r²SCAN with spin–orbit coupling gives CuCrW2O8 (space group C2/c) a m_orb(Cr) for M ∥ [−0.31 0 1] of -0.041 Bohr magnetons and an orbital moment μL of Cr for b-axis magnetisation of -0.037 Bohr magnetons.

r²SCAN with spin–orbit coupling predicts that CrCoB (space group Fmmm, no. 69) has an orbital moment μL of Co for b-axis magnetisation of 0.045 Bohr magnetons and an orbital moment μL of Co for spins parallel to the a axis of 0.033 Bohr magnetons.

r²SCAN with spin–orbit coupling predicts that CaMnIrP2 (space group I-4m2, no. 119) has an Ir orbital magnetic moment (spin quantization axis along c) of 0.006 Bohr magnetons.

r²SCAN with spin–orbit coupling gives Co2Rh3 (space group C2/m) an orbital moment μL of Co for b-axis magnetisation of 0.077 Bohr magnetons.